| Compound | Space group | Theory | Result |
|---|---|---|---|
| SnSiO4 | Cmmm, No. 65 | DFT (LDA) | cell volume 118.2 Å³; number of formula units Z 2 |
| BeSi2O5 | C2/m, No. 12 | r2SCAN+rVV10 | volume of the conventional unit cell 793.0 Å³; number of atoms in the cell 64; volume per atom 12.39 Å³ |
| ReNiB | Pnma | DFT-r2SCAN | unit cell volume (12 atoms) 119.4 Å³ |
| Al3Ga2NAs4 | R3m, No. 160 | DFT-PBEsol | unit cell volume (hexagonal axes, Z = 3) 604.3 Å³ |
| MoZn2O5 | P21/c, No. 14 | DFT-r2SCAN | unit cell volume (Z = 4) 449.9 Å³ |
| TaAu | P4/mmm | DFT-r2SCAN | unit-cell volume 34.64 Å³; number of atoms in the cell 2 |
| Ga4HgZnAg2La2 | C222, No. 21 | HISS | unit cell volume 421.9 Å³; number of formula units Z 2; volume per atom 21.09 Å³ |
| CrTe5 | P2/m, No. 10 | r2SCAN+rVV10 | unit cell volume (6 atoms) 175.2 Å³ |
| Bi2SnK2 | Ibam, No. 72 | r2SCAN+rVV10 | conventional cell volume (20 atoms) 827.6 Å³ |
| La3P2Se | C2/m, No. 12 | r2SCAN+SOC | unit cell volume 336.5 Å³; number of formula units Z 2; volume per atom 28.05 Å³ |
| NpK2I4Cl2 | C2/m, No. 12 | r2SCAN+U | cell volume (18 atoms) 730.3 Å³ |
| Pd3Te8 | R-3, No. 148 | DFT-r2SCAN | volume of the conventional unit cell (hexagonal axes) 843.9 Å³; number of atoms in the cell 33 |
| PdLa | P63/mmc, No. 194 | MACE-MPA-0 (machine-learned potential) | cell volume 111.0 Å³; number of formula units Z 2 |
| rhombohedral BiFeO3 | R3c | DFT-PBEsol | cell volume (hexagonal axes) 363.3 Å³; number of formula units Z 6 |
| In4SbTe3 | I4/mmm, No. 139 | PET-OMAD-S (machine-learned potential) | volume of the conventional unit cell 456.3 Å³; number of atoms in the cell 16 |
| AlGaInP3 | P3m1, No. 156 | GFN1-xTB (tight binding) | volume of the conventional unit cell 139.3 Å³; number of formula units Z 1 |